Calculated properties

[r2SCAN+rVV10] Y3AlBr3 (Pm-3m, cubic): cell volume V = 196.0 Å³, number of atoms in the cell = 7
[PET-MAD-S 1.6 (machine-learned potential)] MgGeO3 ilmenite: cell volume V (hexagonal axes) = 291.4 Å³, number of formula units Z = 6
[SCAN] MgCd3TeSe3 (R3m, rhombohedral): cell volume V (hexagonal axes, 24 atoms) = 705.8 Å³
[GGA-PBEsol] SrNiCuSi (R3m, rhombohedral): cell volume V (hexagonal axes) = 222.9 Å³, number of formula units Z = 3, volume per atom = 18.57 Å³
[r²SCAN] MgHgSe2 (Pmn2_1, orthorhombic): cell volume V = 205.8 Å³, number of atoms in the cell = 8
[r²SCAN] CaYZnSbTe2 (R-3m, rhombohedral): cell volume V (hexagonal axes) = 1118 Å³, number of atoms in the cell = 36, volume per atom = 31.05 Å³
[r2SCAN+rVV10] AgPb4O4Cl (P4/n, tetragonal): cell volume V = 415.8 Å³, number of formula units Z = 2
[r²SCAN] GeCu2O4 (C2/c, monoclinic): cell volume V (Z = 4) = 303.3 Å³, volume per atom = 10.83 Å³
[r²SCAN] Nb2Mn3Fe (P6_3/mmc, hexagonal): cell volume V = 166.4 Å³, number of formula units Z = 2
[MACE-MPA-0+D3(BJ) (machine-learned potential)] AlGa3O6 (Cm): cell volume V = 209.3 Å³, number of formula units Z = 2
[r²SCAN] CaLa2ThAs4 (P4/mmm): cell volume V = 228.0 Å³, number of formula units Z = 1
[HSE] LaGeBO5 (P31): cell volume V = 291.8 Å³, number of formula units Z = 3
[rev-vdW-DF2] As4SO7 (P-1, triclinic): cell volume V (Z = 2) = 385.9 Å³, volume per atom = 16.08 Å³
[r2SCAN+rVV10] Y2BiO5 (P-1, triclinic): cell volume V = 458.9 Å³, number of formula units Z = 4
[r²SCAN] La2CBr (R-3m, rhombohedral): cell volume V (hexagonal axes, Z = 3) = 301.0 Å³
[PET-OMat-S (machine-learned potential)] InGa2BAs4 (R3m): cell volume V (hexagonal axes) = 544.5 Å³, number of formula units Z = 3, volume per atom = 22.69 Å³
[HSE] Hf2GaAl (Fm-3m): cell volume V (16 atoms) = 298.9 Å³
[HSE] RuPdP (F-43m, cubic): cell volume V (Z = 4) = 168.7 Å³
[MACE-MPA-0 (machine-learned potential)] alpha-GeTe (R3m, rhombohedral): cell volume V (hexagonal axes) = 171.5 Å³, number of atoms in the cell = 6
[HSE] ZnBeTe2 (I-42d, tetragonal): cell volume V (16 atoms) = 407.0 Å³
[r²SCAN] Bi2FeScO6 (P4/mmm): cell volume V = 120.5 Å³, number of atoms in the cell = 10
[GGA-PBEsol] Be4Se3O (P-43m, cubic): cell volume V = 111.5 Å³, number of atoms in the cell = 8
[r²SCAN] YAuSn (P6_3mc, hexagonal): cell volume V = 141.2 Å³, number of formula units Z = 2, volume per atom = 23.54 Å³
[DFT-LDA] GeO2 (P6_3/mmc, hexagonal): cell volume V = 238.8 Å³, number of atoms in the cell = 12